{"compound": "R-3m NaErS2 (10-14)/Pm-3m BaSnO3 (110) interface", "method": "r2SCAN+rVV10", "work of separation (WoS) [J m-2]": 0.940, "shortest interatomic distance across the interface [angstrom]": 2.17, "interfacial dipole shift [eV]": 0.253}
{"compound": "monoclinic Ba(BF4)2", "space_group": "C2/m", "method": "r²SCAN", "shortest B–F bond length [angstrom]": 1.39, "shortest Ba–F bond length [angstrom]": 2.69}
{"compound": "cubic Nb6AlTe", "space_group": "Pm-3", "method": "r²SCAN", "formation energy per atom [eV atom⁻¹]": -0.3}
{"compound": "Fr2NbSeICl4", "space_group": "I4mm", "method": "PET-MAD-S 1.6 (machine-learned potential)", "G_VRH [GPa]": 7.65, "Hill Young's modulus EH [GPa]": 19.58, "elastic modulus C11 [GPa]": 28.74, "elastic modulus C12 [GPa]": 11.35, "elastic modulus C13 [GPa]": 11.43, "elastic modulus C33 [GPa]": 14.99}